First-principles data

1. ZnO (zinc oxide), pair made of Zn-site Ag and Zn-site Al: DFT-r2SCAN E_rel (lowest found at r = 4.56 Å, q = 0, zero at the nearest pair) 0.23 eV